Calculated properties

crystal	symmetry	functional	orbital moments (spins along c, Co) [μB]	orbital moments (spins along a, Co) [μB]
Sc2Co3Ir	R-3m	r2SCAN with spin–orbit coupling	0.098	0.086